When SrYPt10 [Pmmm] is calculated with r²SCAN, the avg. Bader charge (Sr) is 1.47 e, the avg. Bader charge (Y) is 1.98 e and the avg. Bader charge (Pt) is -0.35 e.

When KTlGa2Te3 (131) [P2/m] is calculated with r2SCAN+rVV10, the surface ionization potential (IP) is 4.47 eV.